First-principles data

Pb2Cu(BO3)2 in P21/c
functional: r²SCAN+U
onset of opposite-spin states below the top of the valence band: 0.05 eV
opposite-spin CBM relative to the overall CBM: 1.43 eV

CuCoCrF6 in P-31c
functional: r²SCAN+U
onset of opposite-spin states below the top of the valence band: 0.14 eV
opposite-spin CBM relative to the overall CBM: 0.18 eV

PuI2F in R3m
functional: r²SCAN+rVV10
onset of opposite-spin states below the top of the valence band: 1.00 eV
opposite-spin CBM relative to the overall CBM: 1.45 eV

K$_{4}$Pa$_{3}$Si$_{4}$O$_{17}$ in C2/m, #12
functional: DFT-r2SCAN
onset of opposite-spin states below the top of the valence band: 3.63 eV
opposite-spin CBM relative to the overall CBM: 0.50 eV

Fr$_{3}$NbF$_{7}$ in Cm, #8
functional: DFT-r2SCAN
onset of opposite-spin states below the top of the valence band: 4.90 eV
opposite-spin CBM relative to the overall CBM: 0.44 eV

La$_{3}$Mo$_{2}$O$_{10}$ in P1, #1
functional: r²SCAN+U
onset of opposite-spin states below the top of the valence band: 1.89 eV
opposite-spin CBM relative to the overall CBM: 0.04 eV

TlUF$_{5}$ in P2$_{1}$/c, #14
functional: r²SCAN+U
onset of opposite-spin states below the top of the valence band: 2.16 eV
opposite-spin CBM relative to the overall CBM: 0.93 eV

ZnNiSnO(PO$_{4}$)$_{2}$ in Pnma, #62
functional: r²SCAN+U
onset of opposite-spin states below the top of the valence band: 0.56 eV
opposite-spin CBM relative to the overall CBM: 0.02 eV

RbVPS$_{5}$ in C2/m, #12
functional: r²SCAN+rVV10
onset of opposite-spin states below the top of the valence band: 0.77 eV
opposite-spin CBM relative to the overall CBM: 0.72 eV

HgInNpI6 in P312
functional: r²SCAN+U
onset of opposite-spin states below the top of the valence band: 0.12 eV
opposite-spin CBM relative to the overall CBM: 0.07 eV

KIn2PuBr6 in R3
functional: r²SCAN+U
onset of opposite-spin states below the top of the valence band: 0.17 eV
opposite-spin CBM relative to the overall CBM: 1.69 eV

Ca$_{3}$Cu$_{3}$(AsO$_{4}$)$_{4}$ in P2$_{1}$/c, #14
functional: r²SCAN+U
onset of opposite-spin states below the top of the valence band: 0.01 eV
opposite-spin CBM relative to the overall CBM: 0.03 eV

FrTiVF6 in Imma
functional: r²SCAN+U
onset of opposite-spin states below the top of the valence band: 5.37 eV
opposite-spin CBM relative to the overall CBM: 0.72 eV

Mn2Nb3VO12 in Pc
functional: r²SCAN+U
onset of opposite-spin states below the top of the valence band: 0.01 eV
opposite-spin CBM relative to the overall CBM: 0.33 eV

Li2PuO4 in Pnma
functional: r²SCAN+U
onset of opposite-spin states below the top of the valence band: 0.69 eV
opposite-spin CBM relative to the overall CBM: 0.92 eV

C18H24CuN12O10V2 in P-1
functional: r²SCAN+rVV10
onset of opposite-spin states below the top of the valence band: 0.21 eV
opposite-spin CBM relative to the overall CBM: 0.94 eV

K$_{3}$Gd(BH$_{4}$)$_{6}$ in P2$_{1}$/c, #14
functional: DFT-r2SCAN
onset of opposite-spin states below the top of the valence band: 0.10 eV
opposite-spin CBM relative to the overall CBM: 1.05 eV

tetragonal CeMn2UO8 in I-4
functional: r²SCAN+U
onset of opposite-spin states below the top of the valence band: 0.84 eV
opposite-spin CBM relative to the overall CBM: 0.82 eV

BaMnVF$_{7}$ in C2/c, #15
functional: r²SCAN+U
onset of opposite-spin states below the top of the valence band: 2.77 eV
opposite-spin CBM relative to the overall CBM: 1.26 eV

Tl2CuCoF6 in I4/mmm
functional: r²SCAN+U
onset of opposite-spin states below the top of the valence band: 0.51 eV
opposite-spin CBM relative to the overall CBM: 2.77 eV

Na$_{2}$NiSi$_{4}$O$_{10}$ in P$\bar{1}$, #2
functional: r²SCAN+U
onset of opposite-spin states below the top of the valence band: 0.28 eV
opposite-spin CBM relative to the overall CBM: 0.62 eV

Na$_{2}$MnTi$_{2}$Se$_{6}$ in C2/m, #12
functional: DFT-r2SCAN
onset of opposite-spin states below the top of the valence band: 0.36 eV
opposite-spin CBM relative to the overall CBM: 0.03 eV

Na$_{2}$GaCrF$_{8}$ in Cmmm, #65
functional: r²SCAN+U
onset of opposite-spin states below the top of the valence band: 1.96 eV
opposite-spin CBM relative to the overall CBM: 0.88 eV

CrSiF$_{6}$ in P$\bar{1}$, #2
functional: r²SCAN+U
onset of opposite-spin states below the top of the valence band: 4.38 eV
opposite-spin CBM relative to the overall CBM: 2.13 eV

RbAgCeBr$_{5}$ in C2/c, #15
functional: r²SCAN+U
onset of opposite-spin states below the top of the valence band: 0.55 eV
opposite-spin CBM relative to the overall CBM: 0.87 eV

Mn$_{5}$Ti$_{3}$O$_{16}$ in Cm, #8
functional: r²SCAN+U
onset of opposite-spin states below the top of the valence band: 0.06 eV
opposite-spin CBM relative to the overall CBM: 0.06 eV

FrNp2O6 in P-1
functional: r²SCAN+U
onset of opposite-spin states below the top of the valence band: 0.90 eV
opposite-spin CBM relative to the overall CBM: 0.11 eV

GaTa$_{2}$V$_{2}$Se$_{8}$ in Imm2, #44
functional: DFT-r2SCAN
onset of opposite-spin states below the top of the valence band: 0.16 eV
opposite-spin CBM relative to the overall CBM: 0.51 eV

Rb$_{3}$Gd(PO$_{4}$)$_{2}$ in P$\bar{3}$m1, #164
functional: DFT-r2SCAN
onset of opposite-spin states below the top of the valence band: 0.04 eV
opposite-spin CBM relative to the overall CBM: 0.80 eV

CuNi$_{2}$Mn$_{3}$(PO$_{4}$)$_{6}$ in P1, #1
functional: r²SCAN+U
onset of opposite-spin states below the top of the valence band: 0.43 eV
opposite-spin CBM relative to the overall CBM: 0.93 eV

VHI$_{4}$ in C2/c, #15
functional: r²SCAN+U+rVV10
onset of opposite-spin states below the top of the valence band: 0.19 eV
opposite-spin CBM relative to the overall CBM: 1.37 eV

Na$_{3}$Mg$_{2}$NpO$_{6}$ in C2/m, #12
functional: r²SCAN+U
onset of opposite-spin states below the top of the valence band: 1.36 eV
opposite-spin CBM relative to the overall CBM: 0.53 eV